DFT results

VW₂ (space group Fmmm, #69); r2SCAN; V/N: 15 Å³/atom
RbNaHfCl₆ (space group P3̄1c, #163); r²SCAN+rVV10; Rb-site V_zz: -1.03 ×10²¹ V/m²; η of the EFG at Rb: 0.00; magnitude of C_Q(Rb): 3.31 MHz; frequency of the uppermost Rb NQR line: 1.66 MHz; Na-site V_zz: 0.22 ×10²¹ V/m²; η of the EFG at Na: 0.00
CsKHgO2 (space group I4mm); TASK; electron band mass: 1.21 m_0
BaNiIn (space group P21/m); r²SCAN+rVV10; number of 5p electrons per barium atom in filled states: 5.9; centre of gravity of the occupied Ba 5p states with respect to the Fermi energy: -14.01 eV; number of 3d electrons per nickel atom in filled states: 9.0; centre of gravity of the occupied Ni 3d states with respect to the Fermi energy: -1.57 eV; number of 5s electrons per indium atom in filled states: 1.4; centre of gravity of the occupied In 5s states with respect to the Fermi energy: -5.44 eV
ErTc₂ (space group P6₃/mmc, #194); r2SCAN; rigidity modulus: 12.5 GPa; Young's modulus of elasticity: 36.5 GPa; Poisson's coefficient ν: 0.47; D_calc: 11.2 g cm⁻³; B: 183 GPa; A^U: 4.2
AgAl4 (space group I4/m); r2SCAN; reflectance at 450 nm: 81 %; reflectance at 550 nm: 77 %; reflectance at 633 nm: 77 %; reflectance at 650 nm: 77 %
NbW₇ (space group P4/mmm, #123), 4 GPa; HSE06; V/N: 16 Å³/atom
beryllium phosphorus nitride (space group R3̄, #148); r2SCAN; V/N: 9 Å³/atom
Ag₄Zn₃ (space group I4/mmm, #139), neutral Ag monovacancy (site 1 of 2), calculated in a cell of 35 atoms; PBEsol (remark: doubtful); mean density of states in a window of roughly ±0.4 eV centred on E_F: 0.282 states/eV per atom
orthorhombic antimony selenide (100)/cubic cadmium sulfide (110); r²SCAN+rVV10; work of separation W_sep: 0.357 J/m^2; shortest nearest-neighbor distance across the interface: 3.01 Å; interfacial dipole shift: -0.562 eV
LaY₃Au₄ (space group R3̄m, #166); r2SCAN; worst-axis resistivity scaling figure of merit ρ_0 × λ: 17.2 ×10⁻¹⁶ Ω m²
lithium ytterbium tetrafluoride (space group I4₁/a, #88); r²SCAN and HSE06; optical permittivity ε_opt: 2.22; ε_ionic: 5.41; refractive index n: 1.49; birefringence: 0.029; reflectivity below the band gap: 0.039; electronic dipole polarizability: 4.76 Å³ per formula unit
zirconium(0001) bonded to yttrium oxyfluoride (0001); r²SCAN+rVV10 with HSE06 band edges; φ_Bn: 1.85 eV
K2NiF4-type dicalcium germanate, Ca monovacancy; r²SCAN with HSE06 band edges; zero-phonon line energy E_ZPL for capture of an electron by the defect with charge -1: 3.71 eV; relaxation energy for electron capture in charge state -1: 1.51 eV; ⟨ħω⟩ (e⁻ capture, initial q = -1): 52 meV; S (Huang–Rhys, lower bound) for e⁻ capture at q = -1: 28.9; classical energy barrier to non-radiative electron capture by the defect in charge state -1: 0.79 eV; photoluminescence peak energy for radiative recombination of a conduction-band electron with the defect in charge state -1: 2.19 eV
C₁₀H₆N₂O₄ (space group P1̄, #2), S substitutional on O, 2i site, fractional coordinates 0.29, 0.43, 0.92, in equilibrium with the competing phases the host would decompose into; r²SCAN+rVV10 with HSE06 band edges; E_form at the VBM (q = -1): 2.91 eV
Pt₃Cu₅ (space group Cmmm, #65); r2SCAN; ΔE_f: -0.2 eV per atom
ScBi3Sb2Te9 (space group P3m1), -0.5% uniaxial strain along [11-20]; r²SCAN+D3(BJ); V/N: 33 Å³/atom
WMo₂ (space group P1̄, #2); r2SCAN; elastic modulus c11: 451 GPa; elastic modulus c12: 209 GPa; elastic modulus c13: 208 GPa; elastic modulus c22: 466 GPa; elastic modulus c23: 189 GPa; elastic modulus c33: 465 GPa
fcc silver(100)/monoclinic bismuth disulfide (101̄) stack; r²SCAN+rVV10 with HSE06 band edges (remark: this method failed a lab check: a barrier's change between two metals on one substrate); φ_Bn: 0.559 eV; φ_Bp: 0.867 eV
CsN3 (space group P4/mmm); RPA@r²SCAN; ΔE_f: 0.0 eV per atom [expt.: CsN3 (I4/mcm): formation enthalpy -2.4 kcal/mol (298 K)]
Rb₂K₂CdAs₂ (space group R3̄m, #166); r²SCAN+rVV10; m_e* in the ab plane: 0.28 m_0; c-axis electron effective mass: 0.25 m_0
C₆H₇BrO₄ (space group P2₁, #4); r²SCAN+rVV10; Bader volume averaged over C sites: 6.8 Å3; Bader volume averaged over H sites: 6.3 Å3; Bader volume averaged over O sites: 15.2 Å3; Bader volume averaged over Br sites: 35.9 Å3
KBa₂O (space group Cmme, #67), (010) slab; r2SCAN; r2SCAN molecular adsorption energy of NH₃: -0.52 eV
Cu₂AlBSe₄ (space group I4̄, #82), B antisite on the Al site, in the growth regime where the defect forms most readily; r²SCAN with HSE06 band edges; E_form at the VBM (q = 0): 0.46 eV; E_form at the VBM (q = -1): 3.10 eV; E_form at the VBM (q = -2): 5.22 eV
Ag₃VSe₂S₂ (space group Cmm2, #35), (201) slab, top layer Se, then Se and 3 Ag; r²SCAN+rVV10; work function Φ: 5.5 eV
SrZrN₂ (space group R3̄m, #166); HSE06; total magnetic moment per atom: 0.0 μ_B/atom
YbZn₂As₂ (space group P3̄m1, #164), (112̄0) slab, t_film = 8.3 Å; rMS-RPBEl (remark: 4f levels left out); calculated energy band gap: 1.0 eV
YRuIrSi₂ (space group I4̄m2, #119); r2SCAN; avg. Im ε_inter for λ from 800 to 2500 nm: 18
cubic titanium nitride (100)/tetragonal InGaSb₂(001) [zincblende (100)]; r²SCAN+rVV10; shortest nearest-neighbor distance across the interface: 2.43 Å; interfacial dipole shift: -1.22 eV
AgAuAl₂Te₄ (space group I4̄, #82); r²SCAN+rVV10; calculated direct band gap: 1.18 eV; calculated SOC-corrected band gap: 1.04 eV
TlMnAuCl₆ (space group C2, #5); r²SCAN+U+rVV10; m*_DOS (electrons): 3.6 m_0; effective density of states for electrons at room temperature: 1.7e+20 per cm³; energy separation to the next conduction band of the same spin: 0.07 eV; hole effective mass: 2.7 m_0; m*_DOS,h: 4.0 m_0; valence-band effective DOS at room temperature: 2e+20 per cm³
Zr₂RuIn (space group P2/m, #10); r2SCAN; average Bader charge of Zr: 1.26 e; average Bader charge of Ru: -1.65 e; average Bader charge of In: -0.87 e